Computed values

crystal  space group  case  measured  theory  remark  result
B2 CuZn  -  -  C44 82.4 GPa (bcc, single crystal, ordered)  r2SCAN+D4  -  C33 153 GPa; C44 103 GPa; C66 103 GPa
Sc7Ti2TaN10  P-1, no. 2  -  -  r²SCAN  -  average volume per atom 10.8 A^3/atom
Ba3Ga4O9  P-1, no. 2  -  -  r²SCAN  -  magnetization M 0.00 μB/atom
CsCeAgSe3  P21/m  -  -  r2SCAN+rVV10  -  enthalpy of formation -1.42 eV per atom
Nb2Pd9Bi  P4/mmm, no. 123  tungsten-for-niobium substitution, 1 out of 4  -  HSE06  -  mean density of states in a window of roughly ±0.4 eV centred on EF 0.509 states/eV per atom
Ca2Rh3As  R-3m, no. 166  -  -  r²SCAN  metallic, and in good metals electrons carry most of the heat  electronic thermal conductivity LσT at 300 K (Wiedemann–Franz) 23 W m-1 K-1; bulk/shear modulus ratio 2.49; speed of longitudinal sound waves 5.15 km s⁻¹; transverse elastic wave velocity vt 2.63 km s⁻¹; mean sound velocity vm 2.95 km s⁻¹; ΘD 338 K; minimal lattice thermal conductivity (k_min) 0.86 W m-1 K-1
Ti5Mo3  Pmm2, no. 25  -  -  optB86b-vdW  -  mean density of states in a window of roughly ±0.2 eV centred on EF 1.533 states/eV per atom
Pb2B2O5  P1, no. 1  -  -  HSE06  -  average volume per atom 13.7 A^3/atom
SrPbSeO6  P312  on the lattice of SrPbTeO6  -  TASK  -  computed band gap 2.04 eV
antifluorite dilithium oxide  -  -  C44 67 GPa  r2SCAN+D4  -  C33 221 GPa; C44 65.3 GPa; C66 65.3 GPa
TaNi7P2  I4/mmm  (118) surface, no spin  -  r²SCAN  -  surface energy 1.69 J m-2
CaMnTe2  P-3m1, no. 164  -  -  r2SCAN+rVV10 shifted to the HSE06 gap  -  real part of the refractive index at 589 nm with the electric field perpendicular to c 3.18; RI at 589 nm (along c) 3.19